First-principles data

At the Meep, on r2SCAN+rVV10 with the gap of HSE06 level, ZnSnSb2 (I-42d) shows a contrast of the reticle's dense line/space pattern of 92.2 % and a best focus (BF) difference between two pitches on the photomask of 13.7 nm.